amorphous Cu64La23Ti13 by r2SCAN (remark: a learned potential made the glass; this method failed its lab check) => thermal conductivity at 300 K 5.02 W m⁻¹ K⁻¹, electronic contribution to the thermal conductivity at 300 K 4.62 W m⁻¹ K⁻¹, phonon contribution to the thermal conductivity at 300 K 0.41 W m⁻¹ K⁻¹
Ta53Zr47 amorphous alloy by r2SCAN (remark: a learned potential made the glass; some cells are partly ordered; this method failed its lab check) => thermal conductivity at 300 K 5.74 W m⁻¹ K⁻¹, electronic contribution to the thermal conductivity at 300 K 5.25 W m⁻¹ K⁻¹, phonon contribution to the thermal conductivity at 300 K 0.49 W m⁻¹ K⁻¹